{"formula": "Rb2NpBr2Cl4", "sg": "I4/mmm", "xc": "hybrid DFT (HSE06)", "computed minimum direct band gap [eV]": 3.63}
{"formula": "MnNiRhSn", "sg": "#216", "xc": "DFT (r2SCAN)", "DOS(E_F) [per eV per atom]": 0.83}
{"formula": "YIr2 (111)/BaCO3 (100) junction", "xc": "r2SCAN+rVV10", "d_min (film–substrate) [angstrom]": 2.02}
{"formula": "melt-quenched amorphous In23.9Sn12.1Mg1.9O62", "xc": "DFT (r2SCAN)", "remark": "a learned potential made the glass", "static dielectric constant": 15.795}
{"formula": "melt-quenched amorphous Zn13.8In12.2Zr10.2Ga4.5O59.3", "xc": "r2SCAN+rVV10", "remark": "a learned potential made the glass", "Cahill-Pohl minimum thermal conductivity at 300 K [W/(m·K)]": 0.96, "high-temperature minimum thermal conductivity (Cahill model) [W/(m·K)]": 1.1, "longitudinal wave velocity [km/s]": 5.37, "transverse elastic wave velocity [km/s]": 2.63}
{"formula": "YCuSb2", "sg": "#129", "xc": "PBEsol+SOC", "T_c (μ* = 0.10) [K]": 0.12, "T_c (μ* = 0.16) [K]": 0.00}
{"formula": "1L-ZrSe3/1L-MoSi2N4", "xc": "r2SCAN+rVV10 with HSE06 band edges", "ΔE_c (ZrSe3 relative to MoSi2N4) [eV]": -0.975}
{"formula": "SrLaPSe", "sg": "#160", "xc": "MACE-MPA-0+D3(BJ) (machine-learned potential)", "remark": "without LO-TO splitting", "top zone-centre optical mode [cm^-1]": 226}
{"formula": "MnFe", "sg": "#183", "xc": "MEAM (force field)", "ΔE vs. P-3m1 order [meV/atom]": 83.49}
{"formula": "FeRh8", "sg": "#139", "xc": "DFT (r2SCAN)", "magnetization M [Bohr magnetons per atom]": 0.21}
{"formula": "C10H8FeN4O2", "sg": "#2", "xc": "r2SCAN+rVV10 shifted to the HSE06 gap", "long-wavelength refractive index": 2.06, "high-frequency relative permittivity": 4.23, "589 nm refractive index": 2.21, "optical birefringence (λ → ∞)": 0.227, "birefringence at a wavelength of 589 nm": 0.316, "direct absorption edge (α = 1 μm⁻¹) [eV]": 2.63}
{"formula": "C4H20B4I2N2O6", "sg": "P-1", "case": "at 3 GPa", "xc": "HSE06+D3(BJ)", "computed direct gap E_g,dir [eV]": 4.315, "G_VRH [GPa]": 10.10, "VRH-averaged elastic modulus E [GPa]": 27.02, "polycrystalline Poisson's ratio ν (Hill average)": 0.338}
{"formula": "SrCuScTe2Se", "sg": "#63", "xc": "r2SCAN+rVV10", "shear modulus μ [GPa]": 32.2, "Young's modulus (Y) [GPa]": 80.4, "Poisson's coefficient ν": 0.25, "crystallographic density D_x [g/cm3]": 5.75, "K [GPa]": 52.9, "universal elastic anisotropy (A_U)": 0.19}
{"formula": "Be8Sn7GeAs16", "sg": "#82", "xc": "hybrid DFT (HSE06)", "computed E_g [eV]": 1.24}
{"formula": "HfCo2SiB", "sg": "I4mm", "xc": "DFT (r2SCAN)", "B 2p PDOS per atom integrated over occupied states": 2.7, "centre of gravity of the occupied B 2p states with respect to the Fermi energy [eV]": -4.07}
{"formula": "OsOCl2", "sg": "Immm", "xc": "r2SCAN+rVV10", "largest local spin moment inside an integration sphere [μB]": 0.39}